Computed values

* Ba₂PtCuN (P4/mmm): MACE-MPA-0 (machine-learned potential) bulk elastic modulus 45 GPa
* SrNiCuGe₂ (I-4m2): DFT (r2SCAN) bulk elastic modulus 81 GPa